First-principles data

compound  symmetry  case  method  calculated band gap [eV]  experiment
MgSiO3  Ibam, #72  sheared by +2.25% between the [001] and [010] axes  GW (G₀W₀@r2SCAN)  7.4  unstrained MgSiO3 (enstatite, Pbca): band gap = 8.8 eV (300 K, normal-incidence specular reflectance)
Rb2IBrF2  Cmcm, #63  -  GW (G₀W₀@r2SCAN)  5.0  -
InSiS3  P1, #1  -  HSE  3.6  -
Sr2V0.733Rh0.267O4  I4/mmm  random alloy  HSE  1.5  -
Pb3Sb2O8  C2/m, #12  (001) in-plane biaxial strain of -1.5%  HLE17  2.3  -
PdGa  Pm-3m  -  GW (G₀W₀@PBEsol)  0.0  -
NbV6Ru5 intermetallic  Cmmm, #65  -  r²SCAN  0.0  -
potassium copper gallium selenide K2CuGa3Se6  C2/c, #15  -  HSEsol  2.4  -